Li₂PdCl₆ (lithium palladium chloride) (#148) by vdW-DF-cx -> unit cell volume (hexagonal axes) 556.5 Å³, number of atoms in the cell 27, volume per atom 20.61 Å³
MgSiO2(TeO3) (C2/c) by r2SCAN+rVV10 -> unit cell volume 808.3 Å³, number of formula units Z 8, volume per atom 12.63 Å³
GaBP₂ (#160) by PET-OMAD-S (machine-learned potential) -> unit cell volume (hexagonal axes) 186.6 Å³, number of formula units Z 3
rock-salt SrS (Fm-3m) by DFT-PBEsol -> unit cell volume (8 atoms) 212.6 Å³, volume per atom 26.57 Å³
Ta₂Mo intermetallic (#164) by MACE-MPA-0 (machine-learned potential) -> unit cell volume (6 atoms) 103.6 Å³
Hf₃TiP₄ (hafnium titanium phosphide) (#187) by DFT-PBEsol -> unit cell volume 270.1 Å³, number of atoms in the cell 16, volume per atom 16.88 Å³
CrMnPAs (#156) by DFT-PBEsol -> unit cell volume 54.71 Å³, number of atoms in the cell 4
Pb4Se3Te (Cmmm) by DFT-r2SCAN -> unit cell volume 493.1 Å³, number of formula units Z 2
Ba4Pt2Sn (I-42d) by DFT-r2SCAN -> unit cell volume (Z = 4) 1017 Å³
PdBi₂ intermetallic (#225) by r2SCAN+rVV10 -> unit cell volume (12 atoms) 310.3 Å³
CdSbS₂Br (#12) by r2SCAN+rVV10+SOC -> unit cell volume (Z = 4) 490.7 Å³
Sc2Ir (I4/mmm) by DFT-r2SCAN -> unit cell volume (Z = 2) 120.7 Å³, volume per atom 20.11 Å³
La₃ScO₆ (lanthanum scandium oxide) (#156) by MACE-MPA-0 (machine-learned potential) -> unit cell volume (10 atoms) 152.8 Å³, volume per atom 15.28 Å³
YPd₂B₂C (#139) by DFT-PBE -> unit cell volume (Z = 2) 153.7 Å³
TiTaNb₄N₆ (titanium tantalum niobium nitride) (#187) by GAM -> unit cell volume 126.7 Å³, number of atoms in the cell 12
HfMn (P-6m2) by DFT-PBE (remark: not the ground state) -> unit cell volume 36.51 Å³, number of formula units Z 1